Calculated properties

Ho3NTe3 in P21/c, No. 14, gap: HSE06, wavelength: 193, period: 100, width: 30, height: 150 / an index that was given by hand (remark: with an index that was given by hand) / wire-grid polarizer extinction ratio at 193 nm 20.6 dB / WGP transmittance at 193 nm 28 % / refractive index n of the film at 193 nm 1.66 / 193 nm k value of the film 1.81
Sn3Mg2Li3 in C2/m, No. 12 / Meep, on r2SCAN+rVV10 / wire-grid polarizer extinction ratio at 193 nm 2.8 dB / WGP transmittance at 193 nm 27 %
V2CrTe4 in Cm, No. 8 / Meep, on r2SCAN / wire-grid polarizer extinction ratio at 193 nm 22.3 dB / WGP transmittance at 193 nm 27 %
BiZnSb in P1, No. 1 / Meep, on r2SCAN / wire-grid polarizer extinction ratio at 193 nm 8.0 dB / WGP transmittance at 193 nm 27 %
In6ReO12 in R-3 / Meep, on r2SCAN with the gap of HSE06 / wire-grid polarizer extinction ratio at 193 nm 13.7 dB / WGP transmittance at 193 nm 43 %
Rb4Ge2Sb2OS7I2 in P1, No. 1 / Meep, on r2SCAN+rVV10 with the gap of HSE06 / wire-grid polarizer extinction ratio at 193 nm 42.9 dB / WGP transmittance at 193 nm 27 %
Ba2Au3 in Cmcm / Meep, on r2SCAN / wire-grid polarizer extinction ratio at 193 nm 8.7 dB / WGP transmittance at 193 nm 21 %